First-principles data

## Ca₂Cu₃AuGe₄ (space group P4̄m2, no. 115)
r2SCAN meta-GGA results
Bader volume averaged over Ca sites: 13.7 Å^3
Bader volume averaged over Cu sites: 15.8 Å^3
Bader volume averaged over Au sites: 23.4 Å^3
Bader volume averaged over Ge sites: 20.4 Å^3

## Ac₂MnNpO₈ (space group P1̄, no. 2)
r2SCAN meta-GGA results
m*_h (3° off [11̄0]): 3.9 m_0
hole effective mass at 2 degrees from the crystallographic c direction: 10 m_0